Calculated properties

crystal	space group	functional	result
LaPd8In2	C2/m	r2SCAN	nearest-neighbour bond length d(Pd–In) 2.70 Å; first-neighbor distance r(Pd–Pd) 2.73 Å; nearest-neighbour bond length d(La–Pd) 2.86 Å
PScTe	#25	r2SCAN+rVV10	first-neighbor distance r(P–P) 2.32 Å; nearest-neighbour bond length d(Sc–P) 2.80 Å; nearest-neighbour bond length d(Sc–Te) 2.92 Å
PdPtScY	#38	r2SCAN	nearest-neighbour bond length d(Y–Pd) 2.74 Å; nearest-neighbour bond length d(Sc–Pt) 2.83 Å
C3H9NOSi	P21/c	r2SCAN+rVV10	nearest-neighbour bond length d(H–C) 1.09 Å; nearest-neighbour bond length d(N–C) 1.28 Å; nearest-neighbour bond length d(N–O) 1.43 Å; nearest-neighbour bond length d(H–Si) 1.48 Å
La<sub>2</sub>O<sub>6</sub>Te	#19	r2SCAN	nearest-neighbour bond length d(Te–O) 1.91 Å; nearest-neighbour bond length d(La–O) 2.38 Å
Tl3Pb2NpS6	C2/m	r2SCAN+rVV10	nearest-neighbour bond length d(Np–S) 2.61 Å; nearest-neighbour bond length d(Pb–S) 2.94 Å; nearest-neighbour bond length d(Tl–S) 3.09 Å
K2Pt(SH)6	P-3	r2SCAN+rVV10	nearest-neighbour bond length d(H–S) 1.35 Å; nearest-neighbour bond length d(Pt–S) 2.38 Å; nearest-neighbour bond length d(K–S) 3.25 Å
Cs<sub>2</sub>MgTe<sub>6</sub>U<sub>2</sub>	#12	r2SCAN+rVV10	nearest-neighbour bond length d(Mg–Te) 3.02 Å; nearest-neighbour bond length d(U–Te) 3.05 Å; nearest-neighbour bond length d(Cs–Te) 3.80 Å
AuIRb<sub>2</sub>	#166	r2SCAN+rVV10	nearest-neighbour bond length d(Rb–Au) 3.47 Å; nearest-neighbour bond length d(Rb–I) 3.62 Å
CuHf<sub>2</sub>Pd	#123	r2SCAN	nearest-neighbour bond length d(Hf–Cu) 2.80 Å; nearest-neighbour bond length d(Hf–Pd) 2.85 Å
CoGa<sub>8</sub>Rh<sub>2</sub>	#12	r2SCAN	nearest-neighbour bond length d(Co–Ga) 2.35 Å; nearest-neighbour bond length d(Rh–Ga) 2.59 Å
NiCrO3	P-1	r2SCAN+U	nearest-neighbour bond length d(Cr–O) 1.80 Å; nearest-neighbour bond length d(Ni–O) 2.00 Å